Calculations on BiMoO4 (Cmcm) with r2SCAN yield a calculated bandgap of 0.00 eV. With HSE06 + SOC, we obtain for ordered Hg0.5Zn0.5Te (Pmn2_1) a relaxation-time-normalized electrical conductivity of the undoped crystal at 600 K of 0.0020 ×10¹⁸ per Ω m s and a relaxation-time-normalized electrical conductivity of the undoped crystal at 900 K of 0.039 ×10¹⁸ per Ω m s. Calculations on GaAlF6 (P312) with PBE0 yield a V/N of 10.4 A^3/atom. Calculations on p-type conduction in ordered BaZr0.5Ti0.5N2 (P4mm) with HSE06 + SOC yield a highest power factor normalised by the relaxation time at 300 K of 26 ×10¹⁰ W/(m K² s), a highest power factor normalised by the relaxation time at 600 K of 64 ×10¹⁰ W/(m K² s) and a highest power factor normalised by the relaxation time at 900 K of 96 ×10¹⁰ W/(m K² s). Calculations on MgLaCuP2 (P3m1) ((11-20) in-plane biaxial strain of -2.4%) with PBEsol+D3(BJ) yield an E_strain of 12.91 meV per atom and an average in-plane normal stress (+ tensile, − compressive) of -4.518 GPa. With r2SCAN, we obtain for Zr3TaC2N2 (R-3m) (-1.5% biaxial strain in the (0001) plane) (remark: without LO-TO splitting) a highest Γ-point phonon frequency of 660 cm-1. Calculations on Ca3TeO4Br2 (Amm2) with r2SCAN yield a K/G of 2.80, a longitudinal sound velocity of 3.89 km s⁻¹, a speed of sound (transverse waves) of 1.91 km s⁻¹, an average acoustic velocity of 2.15 km s⁻¹, a Debye temperature of 239 K and a minimal lattice thermal conductivity (k_min) of 0.60 W m-1 K-1. Calculations on hexagonal MnPtGa (P6_3/mmc) with r2SCAN yield a site-projected magnetic moment of Mn of 4.04 Bohr magnetons, a site-projected magnetic moment of Pt of 0.13 Bohr magnetons and a site-projected magnetic moment of Ga of -0.06 Bohr magnetons. With r2SCAN, we obtain for BiMo2S2 (P21/m) a partial DOS of Bi 6s states at E_F per eV and Bi atom of 0.015, a partial DOS of Bi 6p states at E_F per eV and Bi atom of 0.15, a partial DOS of Mo 4d states at E_F per eV and Mo atom of 0.78 and a partial DOS of S 3p states at E_F per eV and S atom of 0.076. With r2SCAN, we obtain for CaMg4La5 (P4/mmm) a formation enthalpy of -0.08 eV per atom. Calculations on the neutral Al vacancy (V_Al) in MgPt9Al2 (P4/mmm) (supercell of 48 atoms) with OFR2 yield a mean density of states in a window of roughly ±0.4 eV centred on E_F of 0.700 states/eV per atom. Calculations on CaNb2Ir2 (I4/mmm) with BEEF-vdW yield a calculated bandgap of 0.00 eV. Calculations on electrons in MgCuP (Pnma) with HSE06 + SOC yield a maximum PF/τ at 900 K with a Seebeck coefficient of at least 100 μV/K in magnitude of 24 ×10¹⁰ W/(m K² s). Calculations on SrSnS2 (P4/mmm) with PET-OMAD-S (machine-learned potential) yield a bulk elastic modulus of 52 GPa. With r2SCAN, we obtain for Sc2PdAl (Fm-3m) a reflectivity for light of wavelength 450 nm of 38 %, a reflectivity for light of wavelength 550 nm of 36 %, a reflectivity for light of wavelength 633 nm of 35 % and a reflectivity for light of wavelength 650 nm of 35 %. Calculations on pyrite-type RhSe2 (Pa-3) with r2SCAN+rVV10 yield a spin moment at the Rh site of 0.00 Bohr magnetons. With PBEsol, we obtain for the (10-10) face of Sr3InGa3O6(AsO4)2 (P321) a surface energy per unit area of 0.54 J/m2. Calculations on Sr2Y2O5 (P4/mmm) with PBEsol yield a m_e* of 0.37 m0. With HSE06 + SOC, we obtain for p-type conduction in Zr2Pd2InBi (I-42d) an absolute Seebeck coefficient S(T = 900 K) at doping level N = 1e+18 cm⁻³ of -120 uV/K, an absolute Seebeck coefficient S(T = 900 K) at doping level N = 1e+19 cm⁻³ of 120 uV/K, an absolute Seebeck coefficient S(T = 900 K) at doping level N = 1e+20 cm⁻³ of 317 uV/K and an absolute Seebeck coefficient S(T = 900 K) at doping level N = 1e+21 cm⁻³ of 149 uV/K. Calculations on CoZrF6 (R-3m) with r2SCAN+U yield a maximum sphere-projected spin moment of 2.66 Bohr magnetons. Calculations on NiCu2Au (I4/mmm) with r2SCAN yield a calculated band gap in the presence of spin-orbit coupling of 0.00 eV. Calculations on the orthorhombic ScAlN2 (010) [wurtzite (10-10)]/cubic CaF2 (111) interface with r2SCAN+rVV10 yield a W_sep of 0.91 J/m2, a minimum interfacial distance of 2.32 angstrom and a potential step due to the interface dipole of 0.24 eV. Calculations on orthorhombic CaNbO3 with r2SCAN yield a superconducting energy gap of 0.024 meV, a superconducting London penetration depth of 56 nm, a coherence length in the superconducting state of 3200 nm, a γ (with electron-phonon mass enhancement) of 5.1 mJ/(K² mol of formula units), a density of states at the Fermi level for both spins of 0.32 per eV per atom and a plasma energy ħω_p of 4.1 eV. With r2SCAN, we obtain for Pd3Ag2Sb2 (R-3m) (remark: metallic, and in good metals electrons carry most of the heat) a K/G of 6.37, a longitudinal sound velocity of 3.59 km s⁻¹, a speed of sound (transverse waves) of 1.29 km s⁻¹, an average acoustic velocity of 1.47 km s⁻¹, a Debye temperature of 166 K and a minimal lattice thermal conductivity (k_min) of 0.50 W m-1 K-1. Calculations on interstitial N (N_i) in BaZrN2 (P4/nmm) with r2SCAN with HSE06 band edges (remark: further charges may be stable) yield a (2+/+) CTL below the CBM of 1.91 eV, a (+/0) CTL above the VBM of 1.14 eV, a (+/0) CTL below the CBM of 0.93 eV, a (0/-) CTL above the VBM of 1.29 eV and a (0/-) CTL below the CBM of 0.78 eV. With r2SCAN + SOC, we obtain for ScInSe3 (Cmc2_1) (remark: The undoped crystal's own electrons and holes change the coefficient by 10 μV/K or more up to 10¹⁹ per cm³ at 900 K, and the second set's often at heavier doping and lower temperature too. Those values hang on the gap, and on giving electrons and holes the same relaxation time. r2SCAN usually makes a gap too narrow. HSE06 gives these bands a gap of 1.29 eV) a thermopower S (undoped, T = 600 K) of -178 uV/K and a thermopower S (undoped, T = 900 K) of -168 uV/K. With r2SCAN+U, we obtain for K3UCl6 (P2_1/c) a net magnetization of 0.11 T. Calculations on Sc5Ni2Te2 (Pnma) with r2SCAN yield a total DOS at the Fermi energy calculated with SOC of 0.66 per eV per atom. Calculations on the (110) surface of K3BAs2 (C2/c) (6.3 Å film) with HISS yield an E_vac − E_CBM of 1.51 eV. Calculations on Y(OH)2Cl (P2_1/m) with r2SCAN+rVV10 yield a shear modulus G of 29 GPa and a modulus of elasticity in tension of 75 GPa. Calculations on MgAs2O4 (P42/mbc) with r2SCAN yield an electron polaron coupling constant α of 2.28, a binding energy of the electron polaron of 160 meV, an electron polaron mass of 1.7 m0, a hole polaron coupling constant (Froehlich alpha) of 3.37 and a polaron binding energy for holes of 240 meV. Calculations on Ba2HfO4 (I4/mmm) with GW (G₀W₀@r2SCAN) yield a calculated lowest direct bandgap of 5.53 eV, a renormalisation factor Z at the valence-band maximum of 0.77, a Z(CBM) of 0.85, a calculated band gap in the presence of spin-orbit coupling of 5.32 eV and a calculated minimum direct band gap with spin-orbit coupling of 5.47 eV.